Calculated properties

La2PbSe4 (space group I-42d)
functional: HSEsol
total spin moment: 0.00 μB/formula unit